When magnesium zirconium tin oxide (MgZr2SnO6) (Pmc21) is calculated with r2SCAN+rVV10, the total spin moment is 0.00 μB per formula unit.
We ran r²SCAN on tin antimonide (Sn4Sb) (P-3m1) and found that its magnetic moment is 0.00 μB per formula unit.
We ran HSE06+D3 on SiSe2 (P-3m1) and found that its magnetic moment is 0.00 μB per formula unit.
We ran r²SCAN on CeRh3B (Pm-3m) (remark: the magnetic order is undecided) and found that its net magnetic moment is 0.18 μB per formula unit.
We ran r²SCAN on YCoNiP2 (I-4m2) and found that its total spin moment is 0.00 μB per formula unit.
When cesium chromium sulfide (CsCrS2) (R-3m) is calculated with PBE (remark: other calculations of this phase find no net moment), the total magnetic moment is 3.0 μB per formula unit.
When Cs2Te4O9 (I-42d) is calculated with LAK, the magnetic moment per formula unit is 0.00 μB.
When Cu3CaGe4O12 (Im-3) is calculated with r²SCAN, the magnetic moment per formula unit is 3.0 μB.
When Li2FeCrO4 (Imma) is calculated with r2SCAN+U, the total magnetic moment is 2.0 μB/formula unit.
When strontium indium chromium fluoride (SrInCrF6) (P-31c) is calculated with r²SCAN (remark: another spin order may be lower), the net magnetisation is 3.00 μB per formula unit.
When SrRuO4 (I41/amd) is calculated with r²SCAN, the net moment is 0.00 μB/formula unit.
We ran PBEsol on Ca3CdSn2 (P4/mmm) and found that its magnetic moment is 0.00 μB/formula unit.
We ran PBEsol on cobalt molybdenum silicide (CoMoSi4) (Cmmm) (remark: another spin order may be lower) and found that its total spin moment is 0.64 μB/formula unit.
We ran r2SCAN+U on lithium manganese rhodium oxide (Li2Mn3Rh2O10) (I41) (remark: the magnetic order is undecided) and found that its total spin moment is 9.00 μB/formula unit.
When Mg5Te4Se (I-4) is calculated with r2SCAN+rVV10, the total magnetic moment per formula unit is 0.00 μB.
When SnInRu4NbZr (P4/mmm) is calculated with r2SCAN+rVV10, the net moment per formula unit is 0.00 μB.
When ZnV2TeO8 (P21/c) is calculated with r2SCAN+U, the magnetic moment is 0.00 μB/formula unit.
When Lu2Pd intermetallic (I4/mmm) is calculated with r2SCAN+rVV10, the total magnetic moment is 0.00 μB per formula unit.
We ran MS2 on magnesium manganese oxide (MgMn4O8) (R-3m) (remark: other calculations of this phase find no net moment) and found that its net magnetic moment is 10.00 μB/formula unit.
We ran r²SCAN on palladium phosphide (Pd3P) (I-4) and found that its magnetic moment is 0.00 μB/formula unit.
When Pd3FeCu2 intermetallic (P4/mmm) is calculated with HSEsol, the total spin moment is 4.21 μB per formula unit.
We ran PBEsol on CoNiCu6 (P3m1) (remark: another spin order may be lower) and found that its net magnetisation is 1.41 μB per formula unit.
When Ba3IrO6 (C2/m) is calculated with PBEsol+SOC (remark: not the ground state), the net moment is 2.31 μB/formula unit.
When lead chromium technetium oxide (PbCrTcO6) (P312) is calculated with r²SCAN, the total magnetic moment is 3.00 μB/formula unit.